[DFT-r2SCAN] Mg4Rh2Bi5 in P2/m: unit-cell volume = 265.4 Å³, number of formula units Z = 1, volume per atom = 24.13 Å³